CuScZrS4 in Imma, holes / HSE06 with spin–orbit coupling / Seebeck coefficient at 900 K (doping 1e+18 per cm³) 314 μV/K / Seebeck coefficient at 900 K (doping 1e+19 per cm³) 481 μV/K / Seebeck coefficient at 900 K (doping 1e+20 per cm³) 294 μV/K / Seebeck coefficient at 900 K (doping 1e+21 per cm³) 122 μV/K
CdInGaSnP4 in P222, no. 16 / r²SCAN+rVV10 / shear modulus 37 GPa / Young's modulus 94 GPa